Simulation summary

r2SCAN predicts that SrAgGa$_2$Sn intermetallic [#44] has a DOS at E$_F$ with SOC of 0.23 per eV per atom.

r2SCAN predicts that tantalum chromium germanide (Ta$_2$Cr$_3$Ge) [#166] has a DOS at E$_F$ with SOC of 0.31 per eV per atom.

r2SCAN gives MgAu$_6$Zn intermetallic [#123] a DOS at E$_F$ with SOC of 0.31 per eV per atom.

r2SCAN+rVV10 gives GeI$_3$Br$_4$ [#38] a DOS at E$_F$ with SOC of 0.07 per eV per atom.

r2SCAN+rVV10 gives IrPdSb6 [C2/m] a DOS at E$_F$ with SOC of 0.42 per eV per atom.

r2SCAN predicts that Y$_6$Pt$_2$Sn intermetallic [#71] has a DOS at E$_F$ with SOC of 0.76 per eV per atom.

r2SCAN gives hafnium cobalt germanide (Hf$_6$CoGe$_2$) [#189] a DOS at E$_F$ with SOC of 0.86 per eV per atom.

r2SCAN+rVV10 gives strontium bismuth telluride (Sr$_3$BiTe$_4$) [#139] a DOS at E$_F$ with SOC of 0.10 per eV per atom.

Measurements on Hf (P63/mmc) find a cohesive energy of 6.35 eV per atom (0 K). r2SCAN predicts that hafnium [#42] has a DOS at E$_F$ with SOC of 1.22 per eV per atom and a cohesive energy including spin-orbit coupling of 5.94 eV/atom.

r2SCAN predicts that ThNi$_2$Al$_3$ intermetallic [#191] has a DOS at E$_F$ with SOC of 0.42 per eV per atom.

r2SCAN predicts that La2Pd3Sn5 [Ibam] has a DOS at E$_F$ with SOC of 0.33 per eV per atom.

r2SCAN+rVV10 gives palladium gold antimonide (PdAu$_2$Sb$_6$) [#162] a DOS at E$_F$ with SOC of 0.37 per eV per atom.